r2SCAN, averaged at 300 K predicts that mackinawite (FeS) (P4/nmm) has an average effective mass of holes of 1.82 m_e.
r2SCAN, averaged at 300 K predicts that CuHgSI (Pna2₁) has an average effective mass of holes of 1.486 m_e.
r2SCAN+rVV10, averaged at 300 K predicts that Bi₂MgTe₄ (R3̄m) has an average effective mass of holes of 0.48 m_e.